Calculated properties

## LaGd2Mg3Pd2Au (Amm2)
DFT-r2SCAN results
energy above hull: 5 meV/atom
cohesive energy: 3.85 eV/atom
states at Fermi level: 0.69 per eV per atom
unenhanced Sommerfeld coefficient: 14.67 mJ/(mol K²)
density: 7.51 g/cm³
formation energy with spin-orbit coupling: -0.670 eV/atom

## delafossite CuAlO2 (R-3m)
PET-OMAD-S (machine-learned potential) results
mean linear thermal expansion coefficient at 300 K: 6.533 10⁻⁶/K
mean Grüneisen parameter at 300 K: 1.126
heat capacity at constant pressure at 300 K: 71.92 J/(mol K)
entropy at 298.15 K: 67.88 J/(mol K)
experimental value: linear thermal expansion coefficient 4.1 10⁻⁶/K (delafossite, along c, 298 to 1273 K), standard entropy 16 cal/(mol K) (298 K)

## LaRhS (lanthanum rhodium sulfide) (P-6m2, #187)
DFT-r2SCAN results
energy above hull: 112 meV/atom
cohesive energy: 5.64 eV/atom
states at Fermi level: 0.10 per eV per atom
unenhanced Sommerfeld coefficient: 0.66 mJ/(mol K²)
density: 7.63 g/cm³

## ZrWCoSi2 (zirconium tungsten cobalt silicide) (I-4m2, #119)
PBEsol+DMFT results
electronic heat capacity coefficient γ: 21.600 mJ/(mol K²)

## Nb2IrGa intermetallic (Pmmm, #47)
DFT-r2SCAN results
energy above hull: 62 meV/atom
cohesive energy: 6.20 eV/atom
states at Fermi level: 0.54 per eV per atom
unenhanced Sommerfeld coefficient: 5.08 mJ/(mol K²)
density: 11.65 g/cm³
formation energy with spin-orbit coupling: -0.497 eV/atom

## CaGeF6 (R-3)
DFT-r2SCAN results
isochoric heat capacity (50 K): 36.0 J/(mol K)
isochoric heat capacity (100 K): 76.8 J/(mol K)
isochoric heat capacity (200 K): 133.6 J/(mol K)
isochoric heat capacity (298 K): 160.8 J/(mol K)
isochoric heat capacity (600 K): 188.0 J/(mol K)
isochoric heat capacity (1000 K): 195.2 J/(mol K)

## NbCr2B4 (niobium chromium boride) (Immm, #71)
DFT-r2SCAN results
energy above hull: 14 meV/atom
cohesive energy: 6.01 eV/atom
states at Fermi level: 0.40 per eV per atom
unenhanced Sommerfeld coefficient: 6.51 mJ/(mol K²)
density: 6.33 g/cm³

## YNiSi3 (yttrium nickel silicide) (Cmmm, #65)
r²SCAN, quasi-harmonic to first order, at constant pressure, with the electrons' part, if any results
heat capacity at constant pressure at 300 K by r2SCAN: 111.5 J/(mol K)

## coloradoite (mercury telluride) (HgTe)
r²SCAN+rVV10 results
energy above hull: 0.0 meV/atom
cohesive energy: 1.78 eV/atom
states at Fermi level: 0.005 per eV per atom
unenhanced Sommerfeld coefficient: 0.022 mJ/(mol K²)
density: 7.84 g/cm³
formation energy with spin-orbit coupling: -0.179 eV/atom
experimental value: cohesive energy 1.65 eV per atom, density 8.17 g/cm³, formation enthalpy -7.6 kcal/mol, or -0.165 eV/atom (298 K)

## VBSe3 (R-3, #148)
r²SCAN+rVV10 results
isochoric heat capacity (50 K): 28.0 J/(mol K)
isochoric heat capacity (100 K): 65.5 J/(mol K)
isochoric heat capacity (200 K): 95.5 J/(mol K)
isochoric heat capacity (298 K): 108.0 J/(mol K)
isochoric heat capacity (600 K): 119.5 J/(mol K)
isochoric heat capacity (1000 K): 122.5 J/(mol K)

## HfCu2 intermetallic (P6/mmm, #191)
DFT-r2SCAN results
energy above hull: 42 meV/atom
cohesive energy: 4.86 eV/atom
states at Fermi level: 0.41 per eV per atom
unenhanced Sommerfeld coefficient: 2.91 mJ/(mol K²)
density: 11.44 g/cm³
formation energy with spin-orbit coupling: -0.137 eV/atom

## MoAlN2 (molybdenum aluminum nitride) (P3m1, #156)
PBEsol+DMFT results
electronic heat capacity coefficient γ: 9.524 mJ/(mol K²)

## RhZnB4C16N16 (C2/m, #12)
a learned potential, harmonic, at constant volume, without any electrons' part, on a structure that the potential relaxed and DFT didn't results
harmonic heat capacity at 298 K by a learned potential: 608 J/(mol K)

## AuZr3CN (P-3m1, #164)
DFT-r2SCAN results
energy above hull: 89 meV/atom
cohesive energy: 6.63 eV/atom
states at Fermi level: 0.35 per eV per atom
unenhanced Sommerfeld coefficient: 4.98 mJ/(mol K²)
density: 8.94 g/cm³
formation energy with spin-orbit coupling: -1.156 eV/atom

## MgHgO2 (magnesium mercury oxide) (R-3m, #166)
DFT-PBEsol results
heat capacity at constant pressure at 300 K: 81.08 J/(mol K)
entropy at 298.15 K: 92.72 J/(mol K)
long-wavelength refractive index (mean over directions): 2.324
birefringence (extraordinary less ordinary index): 0.318

## dimanganese boride (Mn2B) (I4/mcm, #140)
PBEsol+DMFT results
electronic heat capacity coefficient γ: 7.443 mJ/(mol K²)
experimental value: Mn2B (phase not stated): Sommerfeld coefficient 13.761 mJ/(mol K²)